{"compound": "monoclinic BiGdO₈Sr₄", "space_group": "#10", "method": "DFT (r2SCAN)", "average volume of strontium atoms by Bader partitioning [Å³]": 17.0, "average volume of gadolinium atoms by Bader partitioning [Å³]": 14.6, "average volume of bismuth atoms by Bader partitioning [Å³]": 14.1, "average volume of oxygen atoms by Bader partitioning [Å³]": 15.9}